DFT results

compound	space group	theory	largest component of the Pockels tensor [pm/V]	maximum electro-optic figure of merit n³r [pm/V]	maximum n³r/ε with ε along the applied field [pm/V]
Zr3SiO8	#121	DFT (r2SCAN)	3.08	30.2	1.41
Na6WP4	P63mc	DFT (r2SCAN)	6.87	103	9.69
ScP3O9	#9	DFT (r2SCAN)	1.11	4.64	0.73
CdHgMg2Se4	#121	r2SCAN and r2SCAN+rVV10	6.02	84.8	8.34
La2Be2GeO7	P-421m	DFT (r2SCAN)	0.34	2.35	0.19
SnZn2Se4	#121	r2SCAN and r2SCAN+rVV10	5.04	95.8	9.64
AlAgSiS4	#82	DFT (r2SCAN)	2.84	31.2	4.24
NiO2	P63mc	r2SCAN and r2SCAN+U and r2SCAN+U+rVV10	0.34	8.10	1.42
BeMgTe2	#31	r2SCAN and r2SCAN+rVV10	0.91	13.3	1.67
MgGaAlS4	I-4	DFT (r2SCAN)	1.94	18.7	2.59